DFT results

| Formula | Symmetry | Case | Functional | Remark | Result |
|---|---|---|---|---|---|
| dolomite-type MgCdC2O6 | - | ε_[11-20] = -3%, uniaxial | PBEsol | - | ΔE vs. the undeformed cell 4.916 meV/atom; longitudinal stress in uniaxial tension (+) or compression (−) -4.898 GPa |
| crystalline RuV/Al2O3, interfacial oxygen 2 nm⁻² | - | - | r2SCAN with HSE06 band edges | a learned potential made the glass; doubtful | hole barrier height 3.976 eV |
| Sr2TeF2 | No. 139 | T = 300 K | r2SCAN | - | lattice thermal conductivity along the a axis 4.5 W m-1 K-1; lattice thermal conductivity along [010] 4.5 W m-1 K-1; LTC along the c-axis 2.9 W m-1 K-1 |
| Sr11Ca3 | No. 71 | - | r2SCAN | - | density of states at the Fermi energy 0.86 per eV per atom |
| ZrVGe2 | No. 129 | - | r2SCAN | - | mean atomic volume 17.0 Å3/atom |
| CaReF6 | No. 166 | at the lattice parameters of SrReF6 | r2SCAN+rVV10 | - | magnetization M 0.38 Bohr magnetons per atom |
| CrPd12Zn3 | No. 123 | - | r2SCAN | - | shortest Cr–Pd distance 2.73 Å; shortest Pd–Pd distance 2.73 Å; shortest Pd–Zn distance 2.73 Å |
| KCaH3 | No. 62 | - | r2SCAN shifted to the HSE06 gap | - | absorption threshold for vertical transitions at α = 1 μm⁻¹ 4.59 eV; calculated optical absorption onset relative to Eg 0.07 eV; absorption threshold for vertical transitions at α = 10 μm⁻¹ 4.71 eV; α_dir(589 nm) 0.00 per μm; theoretical maximum power conversion efficiency of a 0.5 μm thick solar cell from direct absorption 0.0 % |
| C12H15NO | No. 4 | - | r2SCAN+rVV10 | - | elastic constant C44 7.1 GPa; elastic constant C55 6.1 GPa; elastic constant C66 5.4 GPa; elastic constant C15 -2.1 GPa; elastic constant C25 0.8 GPa; elastic constant C35 1.4 GPa |
| RbLiZnF6 | No. 149 | ε_[0001] = -1.5%, uniaxial | HSE06 | - | lowest Γ-point phonon frequency excluding acoustic modes (imaginary reported as negative) -442.4 cm-1 |
| Sr2LaTe3 | No. 164 | - | r2SCAN+rVV10 | metallic, and in good metals electrons carry most of the heat | Pugh's ratio B/G 1.72; longitudinal sound velocity 3.78 km/s; shear wave velocity 2.16 km/s; average acoustic velocity 2.40 km/s; Debye characteristic temperature 217 K; glass limit of κ_lat 0.42 W m-1 K-1 |
| Fr2LuAgI2Br4 | No. 139 | - | OFR2 | - | hole effective mass (harmonic mean over directions) 0.562 m_0 |